Simulation summary

1. monoclinic Ag$_{2}$Ga$_{2}$S$_{3}$Te (C2): AMSET without the carriers' screening of phonons (r2SCAN's bands fitted to HSE06's, with spin-orbit coupling) fraction of electron scattering due to polar phonons in the pure crystal at 600 K 94 %, best-to-worst-axis S²σ ratio at 600 K from AMSET, at the electron concentration that maximizes the best-axis S²σ 1.1, n-type PF_max at 600 K (AMSET, best axis) 5.1 μW/(cm K²), σ (AMSET, n$_{e}$ = 10¹⁹ cm⁻³, T = 600 K) 149 S/cm, electron mobility at n = 10¹⁹ cm⁻³ and 600 K (AMSET) 93 cm2/V·s
2. gamma-indium(III) selenide: AMSET without the carriers' screening of phonons (r2SCAN's bands fitted to HSE06's, with spin-orbit coupling) fraction of electron scattering due to polar phonons in the pure crystal at 600 K 98 %, best-to-worst-axis S²σ ratio at 600 K from AMSET, at the electron concentration that maximizes the best-axis S²σ 1.0, n-type PF_max at 600 K (AMSET, best axis) 4.2 μW/(cm K²), σ (AMSET, n$_{e}$ = 10¹⁹ cm⁻³, T = 600 K) 113 S/cm, electron mobility at n = 10¹⁹ cm⁻³ and 600 K (AMSET) 71 cm2/V·s
3. monoclinic As$_{2}$Ga$_{2}$Sr (P2/m): AMSET without the carriers' screening of phonons (r2SCAN's bands fitted to HSE06's, with spin-orbit coupling) fraction of electron scattering due to polar phonons in the pure crystal at 600 K 95 %, best-to-worst-axis S²σ ratio at 600 K from AMSET, at the electron concentration that maximizes the best-axis S²σ 4.9, n-type PF_max at 600 K (AMSET, best axis) 45.2 μW/(cm K²), σ (AMSET, n$_{e}$ = 10¹⁹ cm⁻³, T = 600 K) 203 S/cm, electron mobility at n = 10¹⁹ cm⁻³ and 600 K (AMSET) 127 cm2/V·s